First-principles data

As measured, As2O8Pb3 (P21/c) has a formation enthalpy of -1780.2 kJ/mol (298 K). r2SCAN meta-GGA predicts that As2O8Pb3 in #14 has an energy of formation of -1.45 eV per atom.
r2SCAN meta-GGA predicts that CPbSi8 in #160 has an energy of formation of 0.37 eV per atom.
r2SCAN with HSE06 band edges gives V_Ti in tetragonal Mg2O4Ti (in the growth that favours it most) (remark: further charges may be stable) a formation energy with Fermi level at valence band top (charge +2) of 4.91 eV, a formation energy with Fermi level at valence band top (charge +1) of 5.43 eV, a formation energy with Fermi level at valence band top (charge 0) of 6.92 eV and a formation energy with Fermi level at valence band top (charge -1) of 8.91 eV.
DFT (PBEsol) predicts that Al3CoRu2 in #123 has a volume of 12.6 Å³ per atom.
r2SCAN meta-GGA predicts that La3Li2Pb4 in #12 has a reflectance (450 nm) of 51 %, a reflectance (550 nm) of 48 %, a reflectance (633 nm) of 49 % and a reflectance (650 nm) of 49 %.
r2SCAN meta-GGA gives Co3Fe in #139 a nearest neighbours (Co–Co) of 2.49 Å and a nearest neighbours (Fe–Co) of 2.49 Å.
r2SCAN meta-GGA gives Pu5AgHg2 in Pn-3m an energy of formation of -0.11 eV per atom.
r2SCAN+rVV10 gives orthorhombic AgCuS(010)/cubic LaAlO3(110) a work of separation of 0.885 J/m², a shortest distance across of 2.10 Å and an interface dipole of -0.0634 eV.